DFT results

When YRu3AlSn (P63/mmc) (+3.6% biaxial strain in the (0001) plane) is calculated with PBEsol+DMFT, the coefficient of the T-linear term in the electronic heat capacity is 24.900 mJ/(mol K²).
We ran PBEsol+DMFT on MoWB (P4/mbm) and found that its coefficient of the T-linear term in the electronic heat capacity is 4.977 mJ/(mol K²).
We ran PBEsol+DMFT on Al2NbV3N2 (P3m1, trigonal) (under biaxial strain of -1.5% in the (11-20) plane) and found that its coefficient of the T-linear term in the electronic heat capacity is 12.568 mJ/(mol K²).
When Li5BO4 (Pmmn, orthorhombic) (temperature: 300) is calculated with self-consistent phonons (a learned potential corrected by r2SCAN, on DFT's structure as the potential relaxed it when warm), the S_vib (300 K, SCPH, r2SCAN-corrected MLIP) is 107 J/(mol K), the dynamical stabilization temperature (SCPH, r2SCAN-corrected potential) is 0.0 K and the anharmonicity score at room temperature for classical nuclei from SCPH with an r²SCAN-corrected ML potential is 0.22.